Calculated properties

r2SCAN meta-GGA run on BaAg2MnO6 (P4/nmm) (remark: the magnetic order is undecided) finished: magnetic moment = 0.13 μB/atom
r2SCAN meta-GGA run on Li2Pb2CuB4O10 (C2/c) finished: magnetic moment = 0.00 μB/atom
HSEsol run on Sr2IrRuFe2Ge4 (C222) finished: magnetic moment = 0.59 μB/atom
r2SCAN+rVV10 run on FeAl (Pm-3m) (remark: in its own antiferromagnetic order) finished: magnetic moment = 0.00 μB/atom
rev-vdW-DF2 run on Sb3SiSe6 (R3) finished: magnetic moment = 0.00 μB/atom
r2SCAN meta-GGA run on Nb2FeCo3 (P63/mmc) finished: magnetic moment = 0.00 μB/atom
HSE06 hybrid DFT run on K2NiCl5 (I4mm) finished: magnetic moment = 0.12 μB/atom
r2SCAN meta-GGA run on ScZrFeRh (P4mm) finished: magnetic moment = 0.00 μB/atom